{"formula": "Rb₂PbS₂", "sg": "#72", "xc": "PET-OMAD-S (machine-learned potential)", "unit cell volume (Z = 4) [Å³]": 707.5}
{"formula": "MgSc₂CSn", "sg": "#123", "xc": "BEEF-vdW", "unit cell volume [Å³]": 91.52, "number of formula units Z": 1}
{"formula": "Sc₃TiCo₁₆Au₄", "sg": "#215", "xc": "GGA-PBEsol", "conventional cell volume (24 atoms) [Å³]": 306.1}
{"formula": "Al₄P₃As", "sg": "#8", "xc": "GGA-PBEsol", "unit cell volume [Å³]": 336.8, "number of formula units Z": 2}